| formula | space group | method | remark | result |
|---|---|---|---|---|
| SnZn2Zr | P4/mmm | r2SCAN | - | electric field gradient (EFG) Vzz at zirconium nuclei -3.69 ×10²¹ V/m²; EFG asymmetry (Zr) 0.00; modulus of the zirconium nuclear quadrupole coupling e²Qq/h 15.7 MHz; highest zero-field quadrupole resonance frequency of the Zr nuclei 4.71 MHz; electric field gradient (EFG) Vzz at zinc nuclei 4.90 ×10²¹ V/m²; EFG asymmetry (Zn) 0.69 |
| TiIr3 (110) [Pm-3m] on MgB7 (001) [Imma] | - | r²SCAN+rVV10 | this method failed a lab check: work of separation | separation work 3.93 J/m^2 |
| C12H10ClIN2 | P-1 | r²SCAN+rVV10 | - | energy above hull (E_hull) 322 meV per atom; cohesive energy 4.91 eV/atom; crystal density 1.92 g/cm³; energy of formation including the spin-orbit interaction 0.020 eV/atom |
| Ag3ReBr2F6 | C2/m | r2SCAN | - | energy above hull (E_hull) 0.0 meV per atom; cohesive energy 3.55 eV/atom; crystal density 5.78 g/cm³; energy of formation including the spin-orbit interaction -1.539 eV/atom |